{"formula": "SnCoF₈", "sg": "P1̄, #2", "case": "element: Li", "xc": "r²SCAN+U", "computed electronic band gap with the voids filled by Li atoms [eV]": 2.81}